Computed values

When Ge3S5Se (Cm) is calculated with HSE06+D3(BJ), the cell volume V (Z = 2) is 346.1 Å³.
We ran r2SCAN+SOC on Nb4RuAlC2 (P-6m2) and found that its cell volume V (Z = 1) is 113.5 Å³.
We ran DFT-r2SCAN on Ca3Ga3Ge2SbO14 (P321) and found that its cell volume V (23 atoms) is 291.8 Å³ and its volume per atom is 12.68 Å³.
We ran DFT-r2SCAN on Ti5CN4 (R-3m) and found that its cell volume V (hexagonal axes) is 288.0 Å³ and its number of atoms in the cell is 30.
When Li3PSe3S (Cm) is calculated with SevenNet-0 (machine-learned potential), the cell volume V (16 atoms) is 367.0 Å³.
When Si2GeO6 (C2) is calculated with DFT-PBE, the cell volume V (18 atoms) is 245.3 Å³.
When ordered Si0.5Ge0.5 (Pmna) is calculated with Tersoff (force field), the cell volume V (8 atoms) is 170.2 Å³.
We ran rev-vdW-DF2 on WMoSe4 (P-6m2) and found that its cell volume V is 123.3 Å³ and its number of formula units Z is 1.